Simulation summary

With SevenNet-l3i5 (machine-learned potential), we obtain for La1 O6 Sc1 Y2 in No. 156 a unit cell volume (Z = 1) of 139.0 Å³ and a volume per atom of 13.90 Å³.